{"compound": "TlSb(CO3)2", "space_group": "C2/c", "method": "r2SCAN+rVV10", "formation energy [eV per atom]": -1.33}
{"compound": "Al2Ga2Au3NaS8", "space_group": "Pbam, #55", "method": "r2SCANh", "formation energy [eV per atom]": -0.85}
{"compound": "beta-CrHgO4", "method": "r2SCAN meta-GGA", "formation energy [eV per atom]": -1.32}
{"compound": "super-tetragonal FeBiO3", "method": "r2SCAN+U", "formation energy [eV per atom]": -1.52}
{"compound": "sodium barium silver hydride (NaBa2AgH6)", "space_group": "Fm-3m, #225", "method": "r2SCAN meta-GGA", "formation energy [eV per atom]": -0.39}
{"compound": "intermetallic SrZn2Bi2", "space_group": "P-3m1, #164", "method": "r2SCAN+rVV10", "formation energy [eV per atom]": -0.40}
{"compound": "intermetallic Pd8Pt2In", "space_group": "C2/m, #12", "method": "r2SCAN meta-GGA", "formation energy [eV per atom]": -0.20}
{"compound": "AlPoBr", "space_group": "P2_1/c, #14", "method": "r2SCAN+rVV10", "formation energy [eV per atom]": -0.72}